Formula; Space group; Theory; Result
Ge₂Si₃; Cm; r²SCAN; "volume of the unit cell 422.2 Å³; number of atoms in the cell 20; volume per atom 21.11 Å³"
HfSeTe; P3m1; rVV10; "unit cell volume 85.73 Å³; number of formula units Z 1"
AsOF; Pnma; HSE06+D3(BJ); "volume of the conventional unit cell 171.3 Å³; number of atoms in the cell 12; volume per atom 14.27 Å³"
CdI2-type silicon disulfide; -; HSE06+D3; "unit cell volume (3 atoms) 54.87 Å³; volume per atom 18.29 Å³"
PbNaSeF; P4/nmm; r²SCAN; "cell volume V (8 atoms) 172.2 Å³; volume per atom 21.52 Å³"
Co₃NaO₆; Cm; r2SCAN+U; "conventional cell volume 228.8 Å³; number of atoms in the cell 20; volume per atom 11.44 Å³"
Pb4CdS4Se; R3m; SevenNet-l3i5 (machine-learned potential); "unit cell volume (hexagonal axes) 791.1 Å³; number of formula units Z 3"
Cu2In4BiSbTe4; C222; r2SCAN+SOC; "unit cell volume 781.0 Å³; number of atoms in the cell 24"
Zn₂HgS₃; R3m; r²SCAN; "unit-cell volume (hexagonal axes) 388.4 Å³; number of formula units Z 3; volume per atom 21.58 Å³"
In₂LaN₃; P3̄m1; GGA-PBE; "unit cell volume 88.84 Å³; number of atoms in the cell 6; volume per atom 14.81 Å³"
LiAlS₂ (lithium aluminum disulfide); R3m; r2SCAN0; "volume of the conventional unit cell (hexagonal axes) 204.2 Å³; number of formula units Z 3"
MgHgS₂O₈; C2/m; r²SCAN; "unit cell volume 312.7 Å³; number of formula units Z 2"